When Co₂Sc₂Si (Immm) is calculated with r2SCAN+SOC, the spin part of the magnetisation is 0.14 T. When Cr₄InAgS₈ thiospinel is calculated with r2SCAN+SOC, the spin part of the magnetisation is 0.52 T. We ran r2SCAN+SOC on IrNi₇ (Fm-3m) and found that its spin part of the magnetisation is 0.81 T. We ran r2SCAN+SOC on Co₈NbSc₃ (R3m) and found that its spin part of the magnetisation is 0.60 T. We ran r2SCAN+SOC on ZnRh₂Ni₂ (C2/m) and found that its spin part of the magnetisation is 0.45 T. When Ni5Pt2Cu (I4/mmm) is calculated with r2SCAN+SOC, the spin part of the magnetisation is 0.51 T. When Ti₂Te₃ (R-3) is calculated with r2SCAN+SOC, the spin part of the magnetisation is 0.08 T. We ran r2SCAN+SOC on Zn₅Co₃ (Cmmm) and found that its spin part of the magnetisation is 0.54 T. When HfMn3B2 (P6/mmm) is calculated with r2SCAN+SOC, the spin part of the magnetisation is 1.00 T. We ran r2SCAN+SOC on Mn₄AgS₈ (F-43m) and found that its spin part of the magnetisation is 0.61 T. When Al₂Co₃Fe (P4/mmm) is calculated with r2SCAN+SOC, the spin part of the magnetisation is 0.89 T. We ran r2SCAN+SOC on Fe₄Cr (Fmmm) and found that its spin part of the magnetisation is 1.90 T.